| Formula | Space group | System | Theory | Remark | Result |
|---|---|---|---|---|---|
| Cd₂GeP₄Sn | I4̄ | free holes | r²SCAN + SOC | The undoped crystal's own electrons and holes change the coefficient by 10 μV/K or more up to 10¹⁸ per cm³ at 900 K, and the second set's often at heavier doping and lower temperature too. Those values hang on the gap, and on giving electrons and holes the same relaxation time. r2SCAN usually makes a gap too narrow. HSE06 gives these bands a gap of 1.44 eV | (S²σ/τ)_max at room temperature 13 ×10¹⁰ W/(m K² s); (S²σ/τ)_max at T = 600 K 39 ×10¹⁰ W/(m K² s); (S²σ/τ)_max at T = 900 K 66 ×10¹⁰ W/(m K² s) |
| CsPrS₂ | R3̄m | conduction-band electrons | r²SCAN + SOC | - | (S²σ/τ)_max at room temperature 11 ×10¹⁰ W/(m K² s); (S²σ/τ)_max at T = 600 K 31 ×10¹⁰ W/(m K² s); (S²σ/τ)_max at T = 900 K 55 ×10¹⁰ W/(m K² s) |
| HfO₈Zr₃ | I4̄2m | conduction-band electrons | r²SCAN + SOC | - | peak relaxation-time-normalized power factor at room temperature with S at least 100 μV K⁻¹ in absolute value 4.6 ×10¹⁰ W/(m K² s) |
| Zn2GeTe4 | I-42m | electrons | r²SCAN + SOC | The undoped crystal's own electrons and holes change the coefficient by 10 μV/K or more up to 10¹⁸ per cm³ at 600 K and up to 10¹⁹ at 900 K, and the second set's often at heavier doping and lower temperature too. Those values hang on the gap, and on giving electrons and holes the same relaxation time. r2SCAN usually makes a gap too narrow. HSE06 gives these bands a gap of 0.88 eV | (S²σ/τ)_max at room temperature 4.7 ×10¹⁰ W/(m K² s); (S²σ/τ)_max at T = 600 K 16 ×10¹⁰ W/(m K² s); (S²σ/τ)_max at T = 900 K 29 ×10¹⁰ W/(m K² s) |